Simulation summary

Q: What does r²SCAN+rVV10 with HSE06 band edges give for the 2D heterostructure In2Se3-oct/GaTe (remark: this method failed a lab check: barrier for holes)?
A: The ΔE_v (GaTe relative to In₂Se₃-oct) is 0.908 eV.

Task: estimate the r²SCAN+rVV10 with HSE06 band edges result for PtSeS on GaSe (remark: this method failed a lab check: barrier for holes).
Answer: ΔE_v (GaSe relative to PtSeS) 0.305 eV

Q: What does r²SCAN+rVV10 with HSE06 band edges give for the 2D heterostructure MoTe₂/HfSeS (remark: this method failed a lab check: barrier for holes)?
A: The ΔE_v (HfSeS relative to MoTe₂) is -0.980 eV.

Task: estimate the r²SCAN+rVV10 with HSE06 band edges result for the 2D heterostructure PtSeS/MoSeS (remark: this method failed a lab check: barrier for holes).
Answer: ΔE_v (MoSeS relative to PtSeS) 0.394 eV

Q: What does r²SCAN+rVV10 with HSE06 band edges give for the 2D heterostructure MoTe₂/MoSSe (remark: this method failed a lab check: barrier for holes)?
A: The ΔE_v (MoSSe relative to MoTe₂) is -0.506 eV.

Task: estimate the r²SCAN+rVV10 with HSE06 band edges result for the 2D heterostructure WSeTe/WTeSe (remark: this method failed a lab check: barrier for holes).
Answer: ΔE_v (WTeSe relative to WSeTe) -0.677 eV

Task: estimate the r²SCAN+rVV10 with HSE06 band edges result for the 2D heterostructure MoSi₂N₄/PtTeS (remark: this method failed a lab check: barrier for holes).
Answer: ΔE_v (PtTeS relative to MoSi₂N₄) -0.486 eV

Q: What does r²SCAN+rVV10 with HSE06 band edges give for MoSi2N4 on GeI2 (remark: this method failed a lab check: barrier for holes)?
A: The ΔE_v (GeI₂ relative to MoSi₂N₄) is -0.256 eV.

Task: estimate the r²SCAN+rVV10 with HSE06 band edges result for the 2D heterostructure HfS₂/PtTeS (remark: this method failed a lab check: barrier for holes).
Answer: ΔE_v (PtTeS relative to HfS₂) 0.391 eV

Q: What does r²SCAN+rVV10 with HSE06 band edges give for the 2D heterostructure In2Se3-tet/HfS₂ (remark: this method failed a lab check: barrier for holes)?
A: The ΔE_v (HfS₂ relative to In₂Se₃-tet) is -1.322 eV.

Task: estimate the r²SCAN+rVV10 with HSE06 band edges result for the 2D heterostructure ZrSe₃/PdS₂ (remark: this method failed a lab check: barrier for holes).
Answer: ΔE_v (PdS₂ relative to ZrSe₃) -0.374 eV

Task: estimate the r²SCAN+rVV10 with HSE06 band edges result for HfSe2 on WTeS (remark: this method failed a lab check: barrier for holes).
Answer: ΔE_v (WTeS relative to HfSe₂) -0.153 eV